DFT results

HSE06 predicts that Sn₃TiCa₄Si₄O₂₀ in No. 2 has a computed band gap of 5.15 eV.
LDA+SOC gives VSn₂Se₅Te in No. 156 a computed band gap of 0.00 eV.
r2SCANh gives PbInScI₆ in No. 149 a computed band gap of 2.80 eV.
rSCAN gives ordered W₁.₅Mo₀.₅Co in No. 42 (on the lattice of Nb3MoCo2) a computed band gap of 0.00 eV.
r2SCAN+rVV10 gives Bi3InS6 in P21/m a computed band gap of 1.45 eV.
HSE06 predicts that HgCu₂SiTe₃S in No. 8 has a computed band gap of 0.78 eV.
HSE06 predicts that PuCa₄Te₅ in No. 139 has a computed band gap of 0.00 eV.
HSE06 gives Ti₂Ge(1 0 1) in No. 140 (15.6 Å film) a computed band gap of 0.00 eV.
HSE06 predicts that Rb₆PF₁₂ in No. 148 has a computed band gap of 0.12 eV.
GW (G₀W₀@r2SCAN) predicts that alpha-PbO2-type zinc difluoride has a computed band gap of 8.11 eV. When ZnF2 (P42/mnm) is measured, the band gap is 7.0 eV.
HSE06 gives SrNiO3 in Pnma a computed band gap of 3.21 eV.
HSE06 predicts that Al₂Zn₃S₆ in No. 8 has a computed band gap of 3.67 eV.
HSE06 predicts that AlBO3 in Pnma has a computed band gap of 7.61 eV.
HSE06 predicts that EuBr₂F in No. 194 has a computed band gap of 0.97 eV.
r2SCAN gives SnSb₃ in No. 166 (+2% uniaxial strain along [11-20]) a computed band gap of 0.00 eV.
HSE06 predicts that (C₁₂H₁₄N₂)Cl₂ in No. 2 has a computed band gap of 3.29 eV.